1. Bi2Se2S in Pnma, interstitial S, in the growth that favours it most: r2SCAN+rVV10 with HSE06 band edges formation energy with Fermi level in mid gap 1.08 eV